{"formula": "PdAu", "sg": "No. 164", "xc": "DFT-HSE06", "volume of the conventional unit cell (Z = 2) [Å³]": 65.24, "volume per atom [Å³]": 16.31}
{"formula": "In2AlP2As", "sg": "P3m1", "xc": "DFT-r2SCAN", "volume of the conventional unit cell [Å³]": 148.4, "number of atoms in the cell": 6}
{"formula": "KCoO2", "sg": "No. 129", "xc": "DFT-HSE06", "volume of the conventional unit cell [Å³]": 115.0, "number of atoms in the cell": 8}
{"formula": "InPO4", "sg": "I-4", "xc": "DFT-r2SCAN", "volume of the conventional unit cell [Å³]": 207.8, "number of atoms in the cell": 12}
{"formula": "SnSb2Se3S", "sg": "No. 11", "xc": "r²SCAN+rVV10", "volume of the conventional unit cell (Z = 8) [Å³]": 1524}
{"formula": "Hf4AlSi", "sg": "No. 97", "xc": "DFT-r2SCAN", "volume of the conventional unit cell (Z = 2) [Å³]": 232.2}
{"formula": "C6H18Si2S", "sg": "C2/c", "xc": "PET-MAD-S 1.6+D3(BJ) (machine-learned potential)", "volume of the conventional unit cell [Å³]": 1072, "number of formula units Z": 4}
{"formula": "NiP (nickel monophosphide)", "sg": "No. 63", "xc": "DFT (LDA)", "volume of the conventional unit cell [Å³]": 91.74, "number of atoms in the cell": 8}
{"formula": "CuAgHgSiSeTe3", "sg": "P1", "xc": "DFT-r2SCAN", "volume of the conventional unit cell [Å³]": 226.1, "number of formula units Z": 1, "volume per atom [Å³]": 28.27}
{"formula": "CsBeF3", "sg": "No. 62", "xc": "DFT-PBE", "volume of the conventional unit cell (Z = 4) [Å³]": 393.4}
{"formula": "GaBr2I", "sg": "No. 194", "xc": "PET-OMat-S (machine-learned potential)", "volume of the conventional unit cell (8 atoms) [Å³]": 341.4, "volume per atom [Å³]": 42.67}
{"formula": "AgBi2S3Cl", "sg": "No. 11", "xc": "PET-OMAD-S (machine-learned potential)", "volume of the conventional unit cell (14 atoms) [Å³]": 315.8}
{"formula": "In2GaAlN4", "sg": "No. 7", "xc": "PET-OMat-S+D3(BJ) (machine-learned potential)", "volume of the conventional unit cell [Å³]": 210.0, "number of formula units Z": 2}
{"formula": "HfWC2", "sg": "No. 164", "xc": "DFT-PBEsol", "volume of the conventional unit cell [Å³]": 46.55, "number of formula units Z": 1}
{"formula": "GaAl2B2N5", "sg": "No. 160", "xc": "DFT-r2SCAN", "volume of the conventional unit cell (hexagonal axes, 30 atoms) [Å³]": 265.2, "volume per atom [Å³]": 8.841}
{"formula": "CrB3O6", "sg": "P63/mmc", "xc": "DFT-r2SCAN", "volume of the conventional unit cell [Å³]": 243.0, "number of atoms in the cell": 20, "volume per atom [Å³]": 12.15}
{"formula": "Ga2InN3", "sg": "No. 12", "xc": "SevenNet-0 (machine-learned potential)", "volume of the conventional unit cell [Å³]": 268.5, "number of atoms in the cell": 24}
{"formula": "LiZnAsO4·H2O", "sg": "No. 33", "xc": "DFT-r2SCAN", "volume of the conventional unit cell [Å³]": 462.4, "number of atoms in the cell": 40, "volume per atom [Å³]": 11.56}
{"formula": "Cs2ScGaTe4", "sg": "No. 5", "xc": "DFT-PBEsol", "volume of the conventional unit cell (Z = 2) [Å³]": 649.1, "volume per atom [Å³]": 40.57}
{"formula": "C4H12Si", "sg": "Pnma", "xc": "r²SCAN+D3(BJ)", "volume of the conventional unit cell (68 atoms) [Å³]": 624.6}
{"formula": "Ca2RhNi2", "sg": "No. 71", "xc": "DFT-PBEsol", "volume of the conventional unit cell (10 atoms) [Å³]": 179.1}
{"formula": "ScMg4", "sg": "No. 166", "xc": "DFT-r2SCAN", "volume of the conventional unit cell (hexagonal axes, Z = 3) [Å³]": 349.1, "volume per atom [Å³]": 23.27}
{"formula": "AcGaF6", "sg": "No. 166", "xc": "DFT-HSE06", "volume of the conventional unit cell (hexagonal axes) [Å³]": 309.1, "number of atoms in the cell": 24}
{"formula": "Mg4SnSiO8", "sg": "No. 216", "xc": "MACE-MPA-0+D3(BJ) (machine-learned potential)", "volume of the conventional unit cell [Å³]": 592.1, "number of formula units Z": 4, "volume per atom [Å³]": 10.57}